At the r2SCAN+U+rVV10 level, FeSn₂O₂Cl₂ (C2/m) shows a V_zz(Fe) of 10.9 ×10²¹ V/m², an electric field gradient asymmetry η at the iron nucleus of 0.07, a V_zz(Sn) of -21.9 ×10²¹ V/m², an electric field gradient asymmetry η at the tin nucleus of 0.56, a V_zz(O) of -1.74 ×10²¹ V/m² and an electric field gradient asymmetry η at the oxygen nucleus of 0.44.

According to r²SCAN, NaEuGdH₆ (P3) has a V_zz(Na) of 1.09 ×10²¹ V/m², an electric field gradient asymmetry η at the sodium nucleus of 0.00, a Na NQCC (absolute value) of 2.75 MHz, a highest zero-field quadrupole resonance frequency of the Na nuclei of 1.37 MHz, a V_zz(Eu) of -0.92 ×10²¹ V/m² and an electric field gradient asymmetry η at the europium nucleus of 0.00.